Computed values

According to r²SCAN+rVV10, CsCuAl2Te4 in Ama2 has a total magnetic moment per formula unit of 0.00 μB.
At the DFT-PBEsol level, rhombohedral TaRuCoAl₉ in R3, no. 146 (remark: another spin order may be lower) shows a magnetic moment of 1.50 μB/formula unit.
At the r²SCAN+rVV10 level, Sc3InN2 in P63/mmc shows a net magnetic moment of 0.00 μB/formula unit.
At the PBE+U level, Sr2FeTl2O6 in I4/mmm shows a total spin moment of 0.00 μB per formula unit.
At the r²SCAN+rVV10 level, triclinic RbPdAuCl₄ in P1̄, no. 2 shows a total magnetic moment of 0.00 μB per formula unit.
At the DFT-r2SCAN level, YZn2MoO6 in C2/m shows a magnetic moment of 0.00 μB per formula unit.
At the DFT-r2SCAN level, hexagonal GdZnSi in P6₃/mmc, no. 194 shows a magnetic moment of 7.48 μB/formula unit.
At the DFT-PBEsol level, tetragonal CdCrSi₄O₁₀ in P4/ncc, no. 130 (remark: another spin order may be lower) shows a magnetic moment of 4.0 μB per formula unit.
At the HSEsol level, Ca2SiSe4 in Pnma shows a total spin moment of 0.00 μB/formula unit.
At the DFT-r2SCAN level, monoclinic Li₃ReO₄ in P2/c, no. 13 shows a net magnetic moment of 0.00 μB/formula unit.
At the DFT-r2SCAN level, orthorhombic Zr₂TiPd₃ in Cmmm, no. 65 shows a magnetic moment of 1.3 μB/formula unit.
According to B3LYP, infinite-layer LaNiO₂ (remark: in its own antiferromagnetic order) has a magnetic moment per formula unit of 0.00 μB.